{"compound": "Sn2S3Se", "space_group": "P-1", "method": "LDA (VWN)", "remark": "doubtful: it includes the strain energy of another functional's geometry", "relative energy vs. Cm ordering [meV atom⁻¹]": -1.975}